r²SCAN+D4 predicts that rocksalt AgCl (space group Fm-3m) has a unit cell volume (Z = 4) of 167.7 Å³ and a volume per atom of 20.96 Å³.
r²SCAN+rVV10 gives Sr<sub>3</sub>Bi<sub>4</sub>Sb<sub>2</sub>O<sub>18</sub> (space group P321) a unit-cell volume of 413.1 Å³, a number of formula units Z of 1 and a volume per atom of 15.30 Å³.
r²SCAN+rVV10 predicts that Mg<sub>3</sub>Al<sub>2</sub>Se<sub>6</sub> (space group R-3m) has a unit cell volume (hexagonal axes, 33 atoms) of 746.8 Å³.
r2SCAN gives SrPbF<sub>6</sub> (space group Fm-3m) a volume of the unit cell of 717.1 Å³ and a number of atoms in the cell of 32.
r2SCAN gives Ba<sub>2</sub>Ag<sub>6</sub>As<sub>5</sub> (space group I4/mmm) a volume of the conventional unit cell of 591.5 Å³ and a number of atoms in the cell of 26.
MEAM (force field) predicts that TiNi<sub>2</sub> (space group Cmcm) (remark: doubtful: it relaxed to a cell whose proportions differ from the given one's by over 8%) has a conventional cell volume (12 atoms) of 153.8 Å³.
PBEsol gives YSc2Hf3N6 (space group C2/m) a unit cell volume of 281.1 Å³, a number of formula units Z of 2 and a volume per atom of 11.71 Å³.
MACE-MPA-0 (machine-learned potential) gives Hf4AuAgAl6 (space group C2/m) a cell volume of 422.8 Å³ and a number of formula units Z of 2.
r2SCAN predicts that Cu2FeGeS4 (space group I-42m) has a unit cell volume (Z = 2) of 294.6 Å³.
r2SCAN gives Fe<sub>2</sub>Co<sub>7</sub>Al<sub>2</sub>B<sub>8</sub> (space group Immm) a unit cell volume (38 atoms) of 321.9 Å³ and a volume per atom of 8.470 Å³.
r2SCAN gives Pt<sub>4</sub>TeSe<sub>3</sub> (space group P-42m) a unit cell volume of 183.0 Å³ and a number of formula units Z of 1.
MACE-MPA-0 (machine-learned potential) gives SrPd2Ga (space group R-3m) a unit-cell volume (hexagonal axes) of 270.3 Å³ and a number of formula units Z of 3.
PBE+D3(BJ) gives Se (space group Pmma) a conventional cell volume of 89.23 Å³ and a number of atoms in the cell of 4.
PBEsol predicts that Cs2Mg2RhSb3O12 (space group P-4) has a unit cell volume of 644.0 Å³, a number of atoms in the cell of 40 and a volume per atom of 16.10 Å³.
r2SCAN predicts that Re<sub>5</sub>MnB<sub>2</sub> (space group Amm2) has a unit cell volume of 193.1 Å³, a number of formula units Z of 2 and a volume per atom of 12.07 Å³.
PBEsol predicts that WMoGeSi<sub>3</sub> (space group Amm2) has a cell volume of 164.6 Å³, a number of formula units Z of 2 and a volume per atom of 13.72 Å³.
PBE gives orthorhombic SrZrO<sub>3</sub> (space group Pnma) a unit cell volume of 282.6 Å³ and a number of atoms in the cell of 20.
r2SCAN predicts that RbAlTe<sub>2</sub> (space group C2/c) has a unit cell volume of 630.3 Å³ and a number of atoms in the cell of 16.
r2SCAN gives ZrAgZn (space group P6<sub>3</sub>/mmc) a unit cell volume (Z = 2) of 105.7 Å³.
r2SCAN gives BaPtSb (space group P-6m2) a unit cell volume (3 atoms) of 89.58 Å³.
r2SCAN predicts that Ag<sub>2</sub>InGaTe<sub>4</sub> (space group I-42m) has a unit cell volume of 517.2 Å³, a number of formula units Z of 2 and a volume per atom of 32.33 Å³.
HSE06 gives Na<sub>4</sub>BaSb<sub>2</sub> (space group R-3m) a volume of the unit cell (hexagonal axes, Z = 3) of 663.0 Å³.
r2SCAN gives Mn<sub>2</sub>BiTe (space group P-6m2) a volume of the conventional unit cell of 98.20 Å³ and a number of atoms in the cell of 4.
PET-OMat-S (machine-learned potential) gives Ta<sub>2</sub>NbCo<sub>6</sub>Cu<sub>3</sub> (space group Immm) a unit cell volume (24 atoms) of 300.3 Å³.